Simulation summary

- CdCuScTe4Tl2 (Cm): AMSET without the carriers' screening of phonons (r²SCAN's bands fitted to HSE06's, with spin-orbit coupling) μh (AMSET, 600 K) 14 cm²/Vs, (S²σ)_max for hole doping (AMSET, T = 600 K) 6.5 μW/(cm K²), Seebeck coefficient calculated with AMSET at 600 K and a hole concentration of 10¹⁹ cm⁻³ 360 μV K⁻¹, maximum p-type thermoelectric figure of merit at 600 K (assumed κL) 0.31, AMSET hole mobility along the second-best axis at 600 K 17 cm²/Vs, polar optical phonon scattering rate of holes in the pure crystal at 600 K 242.4 per ps
- NaUI4Br2 (C2): r²SCAN+U occupied Br 4p band centre relative to the VBM -1.95 eV
- Nb3ReSe8 (Cm), sheet, 1L: HSE06+D3(BJ) maximum atom-resolved spin moment 0.688 μB
- pyrite-type ZnSe2 (Pa-3): r²SCAN+SOC (remark: The undoped crystal's own electrons and holes change the coefficient by 10 μV/K or more up to 10¹⁸ per cm³ at 900 K, and the second set's often at heavier doping and lower temperature too. Those values hang on the gap, and on giving electrons and holes the same relaxation time. r2SCAN usually makes a gap too narrow. HSE06 gives these bands a gap of 1.64 eV) Seebeck coefficient at zero doping and 600 K with 1/τ(E) ∝ DOS(E) 361 μV K⁻¹, Seebeck coefficient at zero doping and 900 K with 1/τ(E) ∝ DOS(E) 333 μV K⁻¹
- CoPt3Se8 (R-3m), sheet, 1L: r²SCAN+rVV10 cleaving energy 0.46 J/m²
- Mg4SeTe3 (R3m), electrons: HSE06+SOC thermoelectric power (TEP) at 900 K with doping of 1e+18 per cubic centimetre -447 μV K⁻¹, thermoelectric power (TEP) at 900 K with doping of 1e+19 per cubic centimetre -255 μV K⁻¹, thermoelectric power (TEP) at 900 K with doping of 1e+20 per cubic centimetre -101 μV K⁻¹
- Sr2GeSe4 (Ama2): r²SCAN and r²SCAN+rVV10 (remark: signs depend on the cell's orientation) purely electronic Pockels coefficient r42 3.31 pm/V, purely electronic Pockels coefficient r23 3.54 pm/V, purely electronic Pockels coefficient r51 -2.70 pm/V, purely electronic Pockels coefficient r13 -2.80 pm/V, purely electronic Pockels coefficient r33 1.15 pm/V
- KAlH4P4O14 (P-1), at 300 K: r²SCAN+rVV10 phonon frequency below which 50% of the heat is carried 60 1/cm
- BiFeO6SrTi (R3): r²SCAN+U Λ50 (r2SCAN+U phonon BTE, 300 K) 44.7 nm, four-phonon scattering fraction for heat-carrying modes at 300 K from the Boltzmann transport equation with r2SCAN+U 14.7 %
- BrI3Na4 (Pm-3m), V_Br (q = 0) center, supercell of 32 atoms: r2SCAN net μ_spin per cell 0.999 μB, maximum atom-resolved spin moment 0.007 μB
- Mo3Nb2Se10 (Cm), sheet, 2-layer-thick film: r²SCAN+D3(BJ) near-Fermi-level density of states (DOS, window half-width ≈ 0.2 eV) 0.216 states/eV per atom
- HgMg3S4 (P-43m), holes: r²SCAN+SOC peak τ-scaled power factor σS²/τ at 300 K 30 ×10¹⁰ W/(m K² s), peak τ-scaled power factor σS²/τ at 600 K 67 ×10¹⁰ W/(m K² s), peak τ-scaled power factor σS²/τ at 900 K 81 ×10¹⁰ W/(m K² s)
- Au4CaMg2 (I4/mmm): r2SCAN average Bader charge of Ca 1.47 e, average Bader charge of Mg 1.58 e, average Bader charge of Au -1.16 e
- Co4Hf3Zr3 (Amm2): r2SCAN resistivity × MFP, worst axis 42.2 ×10⁻¹⁶ Ω m², current spin polarization -7 %
- half-Heusler BiRhZr, +2% (001) biaxial strain, out-of-plane dimension fixed: r2SCAN minimum optical phonon frequency ω_min at the Γ point (imaginary modes negative) 144.6 1/cm
- thorium tritelluride (Cmcm): r²SCAN+rVV10 density of states effective mass of holes 1.2 m_e, valence-band effective DOS at 300 K 3.4e+19 per cm³, valence-band separation Ev1 − Ev2 0.25 eV